With r²SCAN, we obtain for Ba3Sc2F12 in P4/mbm an enthalpy of formation of -4.28 eV/atom.
With r²SCAN, we obtain for the 121Sb Mössbauer spectrum of Rh2SiSb in P21/m a Sb Mössbauer shift δ (w.r.t. InSb) of 0.95 mm/s, a quadrupole coupling eQV_zz at the Sb site of 5.65 mm/s, a V_zz at the Sb nucleus of 12.9 ×10²¹ V/m² and an asymmetry parameter of the electric field gradient at Sb of 0.99.
Calculations on the (110) surface of Mg6Bi2PN in Fm-3m (ending in 2 Mg over Mg2Bi2PN, from the bulk band edges) with HSE yield a surface ionization potential of 3.98 eV.
With r²SCAN+U and HSE06, we obtain for LaMgMnSnO6 in Pc an elastic stiffness C46 of -1.8 GPa.
With r²SCAN, we obtain for TiNb5In2 in I4/mmm a crystal density of 8.268 g/cm3, a mean distance to the closest neighbouring atom of 2.861 Å, a cell length a of 4.848 Å, a cell length c of 12.68 Å and a ⟨d⟩ from the Ti site to its 8 NNs of 2.825 Å.
Calculations on Co5CdIn10 in Pm with r²SCAN yield a B_0 of 76 GPa.
With r²SCAN, we obtain for Nb15W in Cmmm an unscreened free-electron (Drude) plasma energy of 7.39 eV, a smallest eigenvalue of the unscreened plasma frequency tensor of 6.75 eV, an energy of the lowest plasmon mode of 10.56 eV, a −ε_1/ε_2 at 633 nm of 0.11, a solar absorptance at zero transmittance of 31 % and a visible light transmittance of a 10 nm film of 21 %.
With r²SCAN, we obtain for KBC4N4 in I41/a an average on-site force constant of K of 24 N/m, an average on-site force constant of B of 502 N/m, an average on-site force constant of C of 833 N/m and an average on-site force constant of N of 654 N/m.
Calculations on Hf2ZrAs in Cmcm with r²SCAN yield an unscreened free-electron (Drude) plasma energy of 3.24 eV, a smallest eigenvalue of the unscreened plasma frequency tensor of 2.09 eV, an energy of the lowest plasmon mode of 18.48 eV, a solar absorptance at zero transmittance of 47 %, a visible light transmittance of a 10 nm film of 22 % and a spectral width of the hyperbolic regime of 0.06 eV.
With r²SCAN, we obtain for LaFeGe in P4/nmm a mean Bader atomic volume of lanthanum of 25.4 Å³, a mean Bader atomic volume of iron of 14.1 Å³ and a mean Bader atomic volume of germanium of 25.1 Å³.
With r²SCAN+rVV10, we obtain for Ba2Ca2Bi2O in I4/mmm a 5p-projected electron count per Ba site in the occupied bands of 6.0, a centroid of the occupied Ba 5p PDOS (E_VBM = 0) of -13.49 eV, a 6s-projected electron count per Bi site in the occupied bands of 1.8, a centroid of the occupied Bi 6s PDOS (E_VBM = 0) of -9.81 eV, a 6p-projected electron count per Bi site in the occupied bands of 4.9 and a centroid of the occupied Bi 6p PDOS (E_VBM = 0) of -1.28 eV.
Calculations on NiPdAs in P-62m with r²SCAN yield an ε_2 at 633 nm of 19.
Calculations on Fe3Mo in Pm-3n (on the lattice of CrFe3) with GGA-PBEsol yield a stiffness matrix element C44 of 66.85 GPa, a largest single-site spin moment (m_max) of 1.855 μ_B, a Poisson's ratio (Voigt–Reuss–Hill average) of 0.354, a polycrystalline longitudinal sound velocity of 6.969 km/s, a S-wave velocity of the polycrystalline material of 3.308 km/s and an elastic-constant Debye temperature T_D of 497.4 K.
With MACE-MPA-0 (machine-learned potential), we obtain for LiFeTi2O6 in R3 (remark: not the ground state) a cell volume per atom of 10.4 Å³ per atom.
With r²SCAN, we obtain for a (100)-oriented Zn4BeS5 surface in I-4m2 (top layer Zn4BeS5, then Zn4BeS5) a directionally averaged tensile surface stress of 0.3 N/m.
Calculations on SrLaBiS in R3m with SevenNet-0 (machine-learned potential) (remark: without LO-TO splitting) yield a highest phonon wavenumber at q = 0 (without LO–TO splitting) of 156 cm^-1.
With r²SCAN, we obtain for YbPdF6 in R-3 an E above hull of 84 meV atom⁻¹, a cohesive energy of 4.14 eV/atom, a crystal density of 5.53 g/cm3 and a ΔE_f with SOC of -2.736 eV/atom.
With GGA-PBEsol, we obtain for a 2D sheet of arsenic(III) selenide (-1.2% biaxial strain in its plane) (remark: without LO-TO splitting) a highest phonon wavenumber at q = 0 (without LO–TO splitting) of 259 cm^-1.
Calculations on La2AuZn3 in Fmmm with r²SCAN yield a crystal density of 8.08 g/cm3.
Calculations on a neutral vacancy on the Ir sublattice (VIr) in Sm5Ir3 in P4/ncc (Ir-rich) with r²SCAN yield an energy of formation of 2.07 eV.
With HSE, we obtain for SrGeVO5 in C2/c a magnitude of the largest V magnetic moment within atomic spheres of 0.79 μ_B.
Calculations on Rb2BiNpO6 in Fm-3m with r²SCAN shifted to the HSE06 gap+SOC yield an α_dir(589 nm) of 0.00 per μm and a theoretical maximum power conversion efficiency of a 0.5 μm thick solar cell from direct absorption of 10.7 %.
Calculations on a random solid solution of La0.875Y0.125ScO3 in Pnma with HSE yield a bandgap calculated with spin–orbit coupling (SOC) of 5.87 eV and a calculated bandgap bowing coefficient b of 0.30 eV.
With LDA (VWN), we obtain for VMn2Al in Fm-3m (remark: doubtful) a magnetization M of 0.51 Bohr magnetons per atom. When it is measured, the saturation moment per atom is 0.485 μB (L21, 5 K).